Computed values

formula & space group & functional & n-type pinning energy below the CBM [eV] & lowest Fermi level attainable by p-type doping, referenced to the VBM [eV] \\
\hline
tetragonal SnHg₂Se₄ & I4̄ & the study of doping limits (r²SCAN+rVV10, against HSE06's band edges) & -0.49 & 0.38 \\
Ba6Ti5OS15 & C2221 & the study of doping limits (r²SCAN, against HSE06's band edges) & -0.63 & 0.57 \\
geikielite (MgTiO3) & R-3 & the study of doping limits (r²SCAN, against HSE06's band edges) & 0.32 & 2.06 \\
LuTa3O9 & P21/m & the study of doping limits (r²SCAN, against HSE06's band edges) & 0.45 & 2.21 \\